RPBE gives BaBi2 (space group P21/m) (compare: mixture) a volume in RPBE of 40.40 Å³ per atom and a formation energy in RPBE of -0.640 eV per atom.